Calculated properties

Ru-Al-Sn compound Ru2AlSn [P4/mmm]
functional: DFT (r2SCAN)
conventional cell volume: 59.32 Å³
number of formula units Z: 1
volume per atom: 14.83 Å³

LiBGeO4 [I-4]
functional: MACE-MPA-0+D3(BJ) (machine-learned potential)
conventional cell volume: 142.1 Å³
number of formula units Z: 2

SrTe (strontium telluride) [P6_3/mmc]
functional: PET-MAD-S 1.6 (machine-learned potential)
conventional cell volume (4 atoms): 151.8 Å³
volume per atom: 37.95 Å³

Fe3NiN (iron nickel nitride) [Pm-3m]
functional: DFT (r2SCAN)
conventional cell volume: 53.40 Å³
number of formula units Z: 1
volume per atom: 10.68 Å³

ordered GaP0.75As0.25 [R3m]
functional: GFN1-xTB (tight binding)
conventional cell volume (hexagonal axes, 24 atoms): 548.0 Å³

CsTcO(OH)F2 [Pbcm]
functional: DFT (r2SCAN)
conventional cell volume: 399.0 Å³
number of formula units Z: 4

IrB (iridium boride) [P-6m2]
functional: MACE-MPA-0 (machine-learned potential)
conventional cell volume: 21.36 Å³
number of atoms in the cell: 2

Ag2BiTeO6 [R-3]
functional: DFT (r2SCAN)
conventional cell volume (hexagonal axes, Z = 3): 399.6 Å³